DFT results

According to DFT (r2SCAN), Sc2MnGeC in P4/mmm has an ε_2 at 0.5 eV excluding the intraband (Drude) term of 43, an ε_2 at 0.75 eV excluding the intraband (Drude) term of 35, an ε_2 at 1 eV excluding the intraband (Drude) term of 31, an ε_2 at 1.25 eV excluding the intraband (Drude) term of 30, an ε_2 at 1.5 eV excluding the intraband (Drude) term of 18 and an ε_2 at 2 eV excluding the intraband (Drude) term of 14. At the DFT (r2SCAN) level, NbCoNi4 in F-43m shows an ε_2 at 3 eV excluding the intraband (Drude) term of 21 and an ε_2 at 5 eV excluding the intraband (Drude) term of 8.4. At the DFT (r2SCAN) level, YSc3Ga4 in P4/mmm shows an ε_2 at 3 eV excluding the intraband (Drude) term of 16 and an ε_2 at 5 eV excluding the intraband (Drude) term of 8.2. At the DFT (r2SCAN) level, LiDySn in P63mc shows an ε_2 at 3 eV excluding the intraband (Drude) term of 9.7 and an ε_2 at 5 eV excluding the intraband (Drude) term of 10. At the DFT (r2SCAN) level, LaVSn3 in P63/mmc shows an ε_2 at 3 eV excluding the intraband (Drude) term of 18 and an ε_2 at 5 eV excluding the intraband (Drude) term of 8.5. According to DFT (r2SCAN), CoRh3 in Pm-3m has an ε_2 at 3 eV excluding the intraband (Drude) term of 15 and an ε_2 at 5 eV excluding the intraband (Drude) term of 5.2. According to DFT (r2SCAN), Rh2Zn in Cm has an ε_2 at 3 eV excluding the intraband (Drude) term of 13 and an ε_2 at 5 eV excluding the intraband (Drude) term of 6.2. According to DFT (r2SCAN), SrIr2In5 in Immm has an ε_2 at 3 eV excluding the intraband (Drude) term of 8.5 and an ε_2 at 5 eV excluding the intraband (Drude) term of 6.2. At the DFT (r2SCAN) level, ZrMoSb4 in Cm shows an ε_2 at 0.5 eV excluding the intraband (Drude) term of 26, an ε_2 at 0.75 eV excluding the intraband (Drude) term of 20, an ε_2 at 1 eV excluding the intraband (Drude) term of 17, an ε_2 at 1.25 eV excluding the intraband (Drude) term of 20, an ε_2 at 1.5 eV excluding the intraband (Drude) term of 22 and an ε_2 at 2 eV excluding the intraband (Drude) term of 23. At the DFT (r2SCAN) level, TaRh2Pt6 in P42/mnm shows an ε_2 at 0.5 eV excluding the intraband (Drude) term of 112, an ε_2 at 0.75 eV excluding the intraband (Drude) term of 73, an ε_2 at 1 eV excluding the intraband (Drude) term of 56, an ε_2 at 1.25 eV excluding the intraband (Drude) term of 41, an ε_2 at 1.5 eV excluding the intraband (Drude) term of 36 and an ε_2 at 2 eV excluding the intraband (Drude) term of 26. At the DFT (r2SCAN) level, TbRuSi in Pnma shows an ε_2 at 3 eV excluding the intraband (Drude) term of 15 and an ε_2 at 5 eV excluding the intraband (Drude) term of 9.6. At the DFT (r2SCAN) level, Li3DySb2 in P-3m1 shows an ε_2 at 0.5 eV excluding the intraband (Drude) term of 0.08, an ε_2 at 0.75 eV excluding the intraband (Drude) term of 0.01, an ε_2 at 1 eV excluding the intraband (Drude) term of 0.01, an ε_2 at 1.25 eV excluding the intraband (Drude) term of 4.7, an ε_2 at 1.5 eV excluding the intraband (Drude) term of 6.7 and an ε_2 at 2 eV excluding the intraband (Drude) term of 16.